First-principles data

tetragonal Ta₂Nb₂Rh in I4/mmm, No. 139 by r2SCAN meta-GGA -> Nb quadrupolar coupling constant CQ (absolute value) 33.8 MHz, max. NQR freq. (Nb) 5.63 MHz, principal EFG component Vzz at the Rh site -11.4 ×10²¹ V/m², EFG asymmetry parameter η at the Rh site 0.00
hexagonal CaCu₂In₃ in P6/mmm, No. 191 by r2SCAN meta-GGA -> Cu quadrupolar coupling constant CQ (absolute value) 2.85 MHz, max. NQR freq. (Cu) 1.42 MHz, principal EFG component Vzz at the In site -8.14 ×10²¹ V/m², EFG asymmetry parameter η at the In site 0.07, In quadrupolar coupling constant CQ (absolute value) 152 MHz, max. NQR freq. (In) 25.3 MHz